Calculated properties

1. BaPd2B2C (I4/mmm): DFT (r2SCAN) ρ 7.41 g cm⁻³, signed distance to the hull of all other phases (positive above) 120 meV atom⁻¹, cohesive energy per atom 5.38 eV atom⁻¹, density of states at the Fermi energy 0.28 per eV per atom
2. SrNiRuB$_2$ (No. 129): DFT (r2SCAN) (remark: the magnetic order is undecided) net magnetic moment μ 0.05 μB per atom
3. ordered Ba$_{0.5}$Sr$_{0.5}$Bi (No. 51): DFT (r2SCAN) total solar absorptance of a smooth, flat surface 57 %, Q$_{LSP}$ (−ε′/ε″) at 555 nm 0.00, reflectance at 555 nm 42 %, difference in reflectivity between polarization directions at a wavelength of 555 nm 37 points, ratio of the second-largest to the largest principal plasma energy 0.13
4. AlO(OH) (aluminum oxide hydroxide) (No. 31): hybrid DFT (HSE06) calculated smallest direct gap 7.87 eV
5. L12 AlCu$_3$: PET-OMAD-S (machine-learned potential) G$_H$ 51.25 GPa, polycrystalline Young's modulus (Hill) 136.7 GPa, maximum zone-centre vibrational frequency of the computational cell 288.7 cm^-1, ΔE$_{mix}$ vs. Fm$\bar{3}$m Cu and Fm$\bar{3}$m Al -188.8 meV atom⁻¹, polycrystalline Poisson's ratio ν (Hill average) 0.333; vs experiment: AlCu3 (bcc, Im-3m): Young's modulus = 81.4 GPa (polycrystal, 873 K)
6. Hf3Cl10 (P-1): r²SCAN+rVV10 atomic volume 28.2 Å³/atom
7. Ba2Ca(BO3)2 (C2/m): DFT (r2SCAN) G-modulus 38 GPa, Young's modulus (Y) 99 GPa
8. Sc2InAlN4 (R3m): DFT (PBE) hole effective mass (harmonic mean over directions) 0.613 mₑ